Computed values

| Compound | Space group | Method | Remark | Result |
|---|---|---|---|---|
| Cd$_4$S$_3$Te | I-42m | r2SCAN+rVV10 | - | volume of the conventional unit cell 434.7 Å³; number of formula units Z 2 |
| InYSe2 | C2/c | PBEsol | doubtful: it relaxed to a cell whose proportions differ from the given one's by over 8% | volume of the conventional unit cell (Z = 4) 391.5 Å³ |
| Pt$_3$Zr | I4/mmm | OFR2 | - | volume of the conventional unit cell (Z = 2) 129.4 Å³; volume per atom 16.17 Å³ |
| Co$_3$Mn$_5$Nb$_3$Zn | P3m1 | PBEsol | - | volume of the conventional unit cell 146.8 Å³; number of atoms in the cell 12 |
| skippenite (Bi2Se2Te) | R-3m | rev-vdW-DF2 | - | volume of the conventional unit cell (hexagonal axes, 15 atoms) 461.8 Å³ |
| AuC$_2$Hf$_4$S | P-6m2 | BEEF-vdW | - | volume of the conventional unit cell 126.6 Å³; number of atoms in the cell 8 |
| InS$_2$Sb | C2/m | r²SCAN | - | volume of the conventional unit cell 428.7 Å³; number of formula units Z 4; volume per atom 26.79 Å³ |
| Au$_2$CsI$_3$ | Cmcm | PBE | - | volume of the conventional unit cell (24 atoms) 1022 Å³; volume per atom 42.59 Å³ |
| AsCa$_2$K$_2$P | P4mm | MACE-MPA-0 (machine-learned potential) | - | volume of the conventional unit cell 191.4 Å³; number of formula units Z 1 |
| Ga$_2$Ru | Fddd | HSE06 | - | volume of the conventional unit cell (24 atoms) 335.4 Å³ |
| N$_2$PdRe | P6$_3$/mmc | r²SCAN | - | volume of the conventional unit cell (8 atoms) 89.04 Å³ |
| Cu3PSe4 | Pmn21 | r²SCAN | - | volume of the conventional unit cell (16 atoms) 325.8 Å³; volume per atom 20.36 Å³ |
| Si$_3$Sn | P-4m2 | PBEsol | - | volume of the conventional unit cell 92.95 Å³; number of formula units Z 1 |
| SnReS<sub>2</sub>Se<sub>2</sub> | P3m1, No. 156 | vdW-DF-C09 | - | volume of the conventional unit cell 126.7 Å³; number of formula units Z 1; volume per atom 21.11 Å³ |
| BeCdHgSe$_3$ | P3m1 | r²SCAN | - | volume of the conventional unit cell 150.5 Å³; number of atoms in the cell 6 |
| Be$_2$HgTe$_3$ | Pmn2$_1$ | r2SCAN+rVV10 | - | volume of the conventional unit cell (24 atoms) 621.4 Å³; volume per atom 25.89 Å³ |
| F$_6$NaRb$_2$Tl | Fm-3m | r²SCAN | - | volume of the conventional unit cell 679.6 Å³; number of formula units Z 4; volume per atom 16.99 Å³ |
| foordite (Nb$_2$O$_6$Sn) | - | r2SCAN+D4 | - | volume of the conventional unit cell (36 atoms) 464.8 Å³ |
| Au$_2$Ge$_4$La$_3$Rh$_2$ | Immm | r²SCAN | - | volume of the conventional unit cell 471.5 Å³; number of atoms in the cell 22 |
| La$_9$N$_2$Sn$_3$ | P-3m1 | r²SCAN | - | volume of the conventional unit cell (Z = 1) 400.0 Å³; volume per atom 28.57 Å³ |
| HfNb$_3$Se$_6$ | R-3 | PBEsol | - | volume of the conventional unit cell (hexagonal axes, 60 atoms) 1372 Å³ |
| In2SSe2 | Cm | PBEsol | - | volume of the conventional unit cell 276.8 Å³; number of atoms in the cell 10 |
| Bi$_2$Te$_3$ | R-3m | LDA | - | volume of the conventional unit cell (hexagonal axes, Z = 3) 497.7 Å³ |
| C$_2$Hf$_2$N$_3$Ti$_3$ | I4/mmm | PBE | - | volume of the conventional unit cell (20 atoms) 217.8 Å³ |